Formula  Space group  Case  Functional  Electronic heat capacity coefficient γ [mJ/(mol K²)]  measured
tetragonal Fe3WSi2  P4/mmm, tetragonal  at 3 GPa  PBEsol+DMFT  8.358  -
orthorhombic Ni3GeSe4  Amm2, orthorhombic  -  PBEsol+DMFT  28.728  -
FeB  Cmcm  +6.75% shear strain between [100] and [001]  PBEsol+DMFT  26.86  unstrained FeB (Pnma): Sommerfeld coefficient = 10.33 mJ/(mol K²)
V3Co7  C2/m  (100) surface, 6.2 Å film  PBEsol+DMFT  63.70  -
tetragonal Mg2TaTi  P4/mmm, tetragonal  -  PBEsol+DMFT  17.708  -
cubic RhSb  P213, cubic  -  PBEsol+DMFT  1.532  -
CuAl2Se4  I-42m  (101) surface, 14.3 Å film  PBEsol+DMFT  13.538  -
rhombohedral NiB4  R-3m, rhombohedral  (0001)-plane biaxial strain: +0.8%  PBEsol+DMFT  2.005  -
B2 ZnRh  -  -  PBEsol+DMFT  2.514  -
MnAlB  P2/m  -  PBEsol+DMFT  6.315  -
rhombohedral V2CAl  R-3m, rhombohedral  -  PBEsol+DMFT  10.264  V2CAl (MAX phase, P63/mmc): Sommerfeld coefficient = 9.08 mJ/(mol K²) (low-temperature heat capacity)
MgLa2FeSeS5  P1  -  PBEsol+DMFT  80.14  -
tetragonal SnZnTi6  P4/mmm, tetragonal  -  PBEsol+DMFT  27.128  -
tetragonal AgLiTi4  P4/mmm, tetragonal  -  PBEsol+DMFT  10.950  -
ZrMnCoSn  F-43m  -  PBEsol+DMFT  4.312  -
Co2B  I4/mcm  +2.4% biaxial strain in the (001) plane  PBEsol+DMFT  27.999  unstrained Co2B (I4/mcm): Sommerfeld coefficient = 13.401 mJ/(mol K²)